{"compound": "La2Ta2TeO24P4S", "space_group": "#1", "method": "HSE06", "unit cell volume [Å³]": 551.1, "number of atoms in the cell": 34, "volume per atom [Å³]": 16.21}
{"compound": "V4Au2CN", "space_group": "P-3m1", "method": "r²SCAN", "unit cell volume [Å³]": 98.16, "number of atoms in the cell": 8}
{"compound": "TiNbCl6", "space_group": "Fm-3m", "method": "LAK", "unit cell volume (Z = 4) [Å³]": 917.7}
{"compound": "SnZnCaP2", "space_group": "#186", "method": "r²SCAN+rVV10", "unit cell volume (Z = 2) [Å³]": 225.7}
{"compound": "Sn4NaK3O6", "space_group": "#146", "method": "r²SCAN+rVV10", "unit cell volume (hexagonal axes) [Å³]": 812.3, "number of formula units Z": 3, "volume per atom [Å³]": 19.34}
{"compound": "Al4In3P6As", "space_group": "#160", "method": "PET-OMat-S (machine-learned potential)", "unit cell volume (hexagonal axes, 42 atoms) [Å³]": 987.4}
{"compound": "Sn4In2Cr6Dy", "space_group": "#65", "method": "GGA-PBE", "unit cell volume [Å³]": 498.9, "number of formula units Z": 2, "volume per atom [Å³]": 19.19}
{"compound": "In6S7", "space_group": "P21/m", "method": "SCAN", "unit cell volume (Z = 2) [Å³]": 605.0, "volume per atom [Å³]": 23.27}
{"compound": "BiAlNb6", "space_group": "#139", "method": "r²SCAN", "unit cell volume (Z = 4) [Å³]": 637.4}
{"compound": "α-vanadium pentoxide", "method": "r²SCAN+rVV10", "unit cell volume (14 atoms) [Å³]": 172.6}
{"compound": "Al8Mn4Eu", "space_group": "#139", "method": "r²SCAN", "unit cell volume [Å³]": 415.0, "number of formula units Z": 2, "volume per atom [Å³]": 15.96}
{"compound": "PbGeBr4", "space_group": "#5", "method": "LDA", "remark": "doubtful", "unit cell volume [Å³]": 358.1, "number of formula units Z": 2, "volume per atom [Å³]": 29.84}
{"compound": "MnP-type IrSi", "space_group": "Pnma", "method": "LDA", "unit cell volume [Å³]": 110.6, "number of atoms in the cell": 8}
{"compound": "Cd6STe5", "space_group": "#12", "method": "MACE-MPA-0 (machine-learned potential)", "unit cell volume [Å³]": 663.6, "number of formula units Z": 2}
{"compound": "CBrN", "space_group": "#107", "method": "r²SCAN+D3(BJ)", "remark": "doubtful", "unit cell volume [Å³]": 156.6, "number of formula units Z": 2}
{"compound": "HfFeNiAgO5", "space_group": "#31", "method": "r²SCAN+U", "unit cell volume [Å³]": 221.2, "number of formula units Z": 2}